Computed values

formula; space group; method; ΔHf [eV/atom]
K₂VF₆; #12; r²SCAN+U; -3.17